Simulation summary

monoclinic lanthanum tantalum oxynitride [P2₁/c, no. 14] | r2SCAN | electron effective mass m*: 0.76 mₑ
orthorhombic rubidium cobalt manganese selenide (Rb₂CoMnSe₄) [Fddd, no. 70] | r2SCAN+rVV10 | computed Eg (insulating spin channel): 2.53 eV